DFT results

InN4Y3 (space group No. 15); MACE-MPA-0+D3(BJ) (machine-learned potential); cell volume V 447.9 Å³; number of atoms in the cell 32
CoCu4In (space group No. 216); PBEsol (remark: not the ground state); cell volume V 307.1 Å³; number of atoms in the cell 24